HP₂O₃ (P1), start: r²SCAN; G0W0 from r²SCAN; minimum direct gap from r²SCAN-based G₀W₀ 5.75 eV; energy difference between the lowest direct and fundamental quasiparticle gaps (G₀W₀, r²SCAN starting point) 0.29 eV
KNpF₈ (P4/nmm); r2SCAN meta-GGA; Np–F nearest-neighbor distance 2.06 Å; K–F nearest-neighbor distance 2.82 Å
C₈H₁₄N₂O₇S₂ (P2/c); r²SCAN+rVV10; average Bader volume per C atom 7.6 Å^3; average Bader volume per H atom 4.9 Å^3; average Bader volume per O atom 16.6 Å^3; average Bader volume per N atom 14.0 Å^3; average Bader volume per S atom 24.9 Å^3
RuPS (P2₁/c), for T = 300 K; r2SCAN meta-GGA; third-order force as a percentage of the second-order force for classical thermal displacements 10; four-phonon share of heat-carrying phonon scattering in per cent 1; coherence contribution to lattice thermal conductivity in percent 0.00